- zirconium-copper glass (50 at.% Zr and 50 at.% Cu): r2SCAN meta-GGA (remark: a learned potential made the glass; this method failed its lab check) overall thermal conductivity λ at room temperature 4.93 W m⁻¹ K⁻¹, electronic thermal conductivity at room temperature 4.30 W m⁻¹ K⁻¹, phonon thermal conductivity at room temperature 0.64 W m⁻¹ K⁻¹